Cu2Si (space group C2/c) | r2SCAN meta-GGA | elastic stiffness constant C11: 293 GPa | elastic stiffness constant C12: 114 GPa | elastic stiffness constant C13: 109 GPa | elastic stiffness constant C22: 271 GPa | elastic stiffness constant C23: 111 GPa | elastic stiffness constant C33: 137 GPa
monoclinic HfO2 (space group P21/c), Ca on Hf's site next to interstitial Li | PBE0 (remark: the host may rearrange around Ca_Hf–Li_i(+1); the host may rearrange around Ca_Hf(0)) | pair binding energy for (Ca_Hf–Liᵢ)[+] formed from Ca_Hf[0] + Liᵢ[+] (energy cost of separating the pair): 0.16 eV
ordered Mg₀.₅Zn₀.₅S₀.₈₇₅Se₀.₁₂₅ (space group P3m1), +3% isotropic strain within the (101̄0) plane | MACE-MPA-0 (machine-learned potential) | volume per atom: 22.9 Å3/atom
Ga0.625Fe0.375P (space group F-43m), random alloy | r2SCAN meta-GGA | alloy formation energy relative to the end members: 54.0 meV/atom | alloy interaction parameter: 0.461 eV per shared site | ρ: 4.00 g/cm^3 | deviation from Vegard's law, (V − V_Vegard)/V_Vegard: 5.0 %